Within r²SCAN+rVV10, La$_{3}$Te$_{3}$S in R3c, rhombohedral is found to have a unit cell volume (hexagonal axes) of 1266 Å³, a number of formula units Z of 6 and a volume per atom of 30.14 Å³. Within r2SCAN meta-GGA, Pb$_{2}$Mn$_{3}$(HPO$_{4}$)$_{2}$(PO$_{4}$)$_{2}$ in P2$_{1}$/c, monoclinic is found to have a conventional cell volume (54 atoms) of 666.4 Å³. HgSbSe2 in R-3m was studied in r2SCAN meta-GGA, where its unit cell volume (hexagonal axes) equals 310.7 Å³ and its number of atoms in the cell equals 12. wurtzite indium(III) nitride was studied in r2SCAN meta-GGA, where its volume of the unit cell equals 62.56 Å³, its number of formula units Z equals 2 and its volume per atom equals 15.64 Å³. Fe$_{2}$Co$_{3}$Ni$_{3}$ in Pmmm, orthorhombic was studied in EAM (force field), where its unit cell volume equals 89.40 Å³ and its number of formula units Z equals 1. Within r2SCAN meta-GGA, Lu$_{3}$S$_{4}$ in I4/mmm, tetragonal is found to have a unit cell volume (Z = 2) of 305.3 Å³. BiSb$_{3}$Te$_{6}$ in C2/m, monoclinic was studied in r²SCAN+rVV10, where its unit cell volume equals 1339 Å³ and its number of formula units Z equals 4. CsLiAg$_{2}$Br$_{4}$ in I222, orthorhombic was studied in PBE0, where its unit cell volume equals 545.3 Å³ and its number of formula units Z equals 2. Within r2SCAN meta-GGA, YPt$_{2}$CdP in P4/nmm, tetragonal is found to have a unit-cell volume (Z = 2) of 193.7 Å³. MoC$_{2}$ in P6$_{3}$/mmc, hexagonal was studied in r2SCAN meta-GGA, where its volume of the unit cell (12 atoms) equals 107.6 Å³. Within r²SCAN+rVV10+SOC, InSbSTe2 in R3m is found to have a unit cell volume (hexagonal axes, Z = 3) of 438.5 Å³ and a volume per atom of 29.23 Å³. Within r2SCAN meta-GGA, TiReP in P-62m is found to have a unit cell volume (9 atoms) of 124.2 Å³ and a volume per atom of 13.80 Å³. Within r2SCAN meta-GGA, In4NAs3 in P3m1 is found to have a unit cell volume of 200.3 Å³ and a number of atoms in the cell of 8. AgCd$_{2}$AlSe$_{4}$ in I-42m, tetragonal was studied in r²SCAN+rVV10, where its volume of the unit cell (Z = 2) equals 420.6 Å³. MgZn$_{4}$Co$_{6}$O$_{16}$ in Cm, monoclinic was studied in r²SCAN+U, where its unit cell volume equals 534.6 Å³ and its number of formula units Z equals 2. Within r²SCAN+rVV10, spinel CdAl2S4 in Fd-3m is found to have a cell volume (Z = 8) of 1080 Å³ and a volume per atom of 19.29 Å³.